First-principles data

HZO (space group Pc, no. 7), defect pair of Ta on the Hf site and a vacancy on the Zr sublattice, an ordered alloy; HSE06 (remark: Ta_Hf–v_Zr can rearrange into a lower defect; v_Zr can rearrange into a lower defect); pair binding energy for Fermi energy at mid-gap (positive means attraction): 0.95 eV
hexagonal lanthanum oxide, defect pair of Y on the La site and an O interstitial; HSE06 (remark: the host may rearrange around O_i(+2)); pair binding energy for Fermi level at the host's own trapped hole's level (positive means attraction): 0.64 eV
IGZO (space group P2/m, no. 10), defect pair of Sn on the Ga site and W on the In site, an ordered alloy; r²SCAN (remark: Sn_Ga–W_In(+4) can rearrange into a lower defect; Sn_Ga–W_In(+4) may not be converged; W_In(+3) may not be converged); pair binding energy for (Sn_Ga-W_In)[4+] from Sn_Ga[+] + W_In[3+] (positive means attraction): -0.76 eV
alpha-quartz silica (space group P3_221, no. 154), defect pair of the H interstitial and the H interstitial; PBE0 (remark: the host may rearrange around H_i–H_i(-2)); pair binding energy for (H_i-H_i)[2-] from H_i[-] + H_i[-] (positive means attraction): -0.63 eV
corundum (alumina), defect pair of Cl on the O site and Ga on the Al site; r²SCAN (remark: some electrons of Ga_Al(-2) may be the host's own); pair binding energy for (Cl_O-Ga_Al)[-] from Cl_O[+] + Ga_Al[2-] (positive means attraction): 1.94 eV
zinc-blende gallium phosphide (space group F-43m, no. 216), defect pair of S on the P site and the H interstitial; HSE06; pair binding energy for (S_P-H_i)[2+] from S_P[+] + H_i[+] (positive means attraction): -0.46 eV; pair binding energy for (S_P-H_i)[0] from S_P[+] + H_i[-] (positive means attraction): 0.88 eV
wurtzite gallium nitride (space group P6_3mc, no. 186), defect pair of B on the Ga site and a N interstitial; HSE06; pair binding energy for (B_Ga-N_i)[3+] from B_Ga[+] + N_i[2+] (positive means attraction): 1.78 eV; pair binding energy for (B_Ga-N_i)[2+] from B_Ga[0] + N_i[2+] (positive means attraction): 1.58 eV; pair binding energy for (B_Ga-N_i)[+] from B_Ga[0] + N_i[+] (positive means attraction): 1.01 eV; pair binding energy for (B_Ga-N_i)[0] from B_Ga[0] + N_i[0] (positive means attraction): 1.53 eV; pair binding energy for (B_Ga-N_i)[-] from B_Ga[0] + N_i[-] (positive means attraction): 1.64 eV
MgO (space group Fm-3m), F on O's site next to Sc on Mg's site; PBE0; pair binding energy for (F_O-Sc_Mg)[2+] from F_O[+] + Sc_Mg[+] (positive means attraction): -0.72 eV; pair binding energy for (F_O-Sc_Mg)[+] from F_O[+] + Sc_Mg[0] (positive means attraction): 0.02 eV